FeIrMn2P2 (Pmc21, #26), 193Ir Mössbauer spectrum by r2SCAN meta-GGA => Ir isomer shift relative to Ir metal -0.13 mm/s
Br3CsIn2 (Pmc21, #26) by r²SCAN+rVV10 => ΔHf -1.15 eV/atom
CaZn2O3 (Immm), on the lattice of SrZn2O3 by mBJ => conduction-band effective mass 0.39 m_e
Pd7Sb (Fm-3m, #225) by MACE-MPA-0 (machine-learned potential) => lowest zone-center optical phonon frequency (negative if imaginary) 34.96 cm⁻¹
Zr4BBr6 (Pbam) by r²SCAN+rVV10 => N(EF) 0.30 per eV per atom
αII-vanadium oxyphosphate, fluorine replacing oxygen, 8g site at (0.05, 0.73, 0.78) by r²SCAN+rVV10 with HSE06 band edges (remark: further charges may be stable) => (+/0) CTL above the VBM 2.11 eV, (+/0) CTL below the CBM 0.99 eV
B2FeMnO6 (P-1, #2), (102)-oriented surface, O-terminated, with O and MnFeB2O2 beneath by r²SCAN+U => local magnetic moment of the topmost Mn atoms 3.29 Bohr magnetons, local magnetic moment of the topmost Fe atoms 3.89 Bohr magnetons
Pu4S3Se (Pm-3m, #221), +2.4% (001) biaxial strain, out-of-plane dimension fixed by HSEsol => total magnetic moment per atom 2.95 μB/atom
lutetium oxybromide (P4/nmm, #129), (001)-oriented surface, Br-terminated, with Lu beneath by r²SCAN+rVV10 => Δz of surface Br (positive away from the slab center) 0.02 angstrom
calcium chromate (I41/a, #88), T/K = 600 by r2SCAN meta-GGA => cubic anharmonic force as a percentage of the harmonic force at classical thermal displacements 20, four-phonon percentage of the total scattering rate of heat-carrying phonons 20, coherence contribution to lattice thermal conductivity in percent 28
Au2BrI (P-421m, #113), at 0.5 gigapascals by HSE06+D3(BJ) => lowest zone-center optical phonon frequency (negative if imaginary) 24.70 cm⁻¹
Ba3Mn2ZrO9 (P63/mmc) by HSE06 hybrid DFT => calculated min. direct gap 3.89 eV
2H-tungsten disulphide (P63/mmc, #194), germanium replacing tungsten by DD-RSH-CAM (remark: further charges may be stable) => zero-phonon line (ZPL) for hole capture at q = -2 1.01 eV, lattice relaxation energy for hole capture by the -2 charge state 0.04 eV, PL peak position for radiative hole capture by the -2 charge state 0.97 eV, 300 K emission peak width (FWHM) for capture of a VBM hole by the -2 charge state 0.11 eV
Ge4La3 (Cmcm, #63) by r2SCAN meta-GGA => absorption cross section per unit volume of a small sphere in water from 400 to 700 nm 13 μm²/μm³, absorption cross section per unit volume of a small sphere in water from 700 to 1350 nm 3.9 μm²/μm³
Na4PbGe2S6 (C2) by r2SCAN meta-GGA => maximum phonon frequency 414 cm⁻¹, highest zone-centre LO frequency 414 cm⁻¹, average phonon frequency 177 cm⁻¹, Debye temperature ΘD based on the mean phonon frequency ⟨ω⟩ 340 K, largest gap in the phonon spectrum 58 cm⁻¹, zero-point energy (ZPE) 32.9 meV atom⁻¹
AlB2-type YB2 (P6/mmm) by r²SCAN+SOC => ΔHf -0.64 eV/atom
AsIrMgO6 (P-31c, #163), (10-12)-oriented surface, terminated by 2 O, with O beneath by r2SCAN meta-GGA => isotropic part of the surface stress tensor (positive for tension) 0.7 N/m
Al4Co (R-3m, #166) by PBEsol+DMFT => max. long-lived d moment (PM state) 0.347 Bohr magnetons, maximum instantaneous local moment of a d shell 1.388 Bohr magnetons, effective mass enhancement 1.494
β-silver metavanadate (Cm, #8), carbon replacing oxygen, on the 2a site, fractional coordinates 0.43, 0, 0.85 by r²SCAN with HSE06 band edges => unpaired-spin count for q = -2 0.00
scheelite-type samarium(III) arsenate by r2SCAN meta-GGA => average Sm vibrational frequency ωav 142 cm⁻¹, average As vibrational frequency ωav 334 cm⁻¹, average O vibrational frequency ωav 470 cm⁻¹
AuCs3Te (P21/m, #11) by r²SCAN+rVV10 => convex hull distance ΔE_hull 17 meV atom⁻¹, cohesive energy 2.60 eV/atom, density ρ 5.26 g/cm³, ΔEf with SOC -0.849 eV/atom
Cs6F12Nb (R-3, #148) by HSE06 hybrid DFT => calculated Eg (one spin channel) 5.14 eV
MgNb2S4 (Pnnm, #58), T/K = 300 by r2SCAN meta-GGA => median free path of the heat carriers 47 nm, median phonon group velocity (heat-carrying modes) 3.5 km/s, κ-weighted median phonon relaxation time 14 ps
Cu2NiRh (R-3m, #166), (11-20)-oriented surface, film thickness 3.9 Å by PBEsol+DMFT => max. long-lived d moment (PM state) 0.615 Bohr magnetons, maximum instantaneous local moment of a d shell 1.241 Bohr magnetons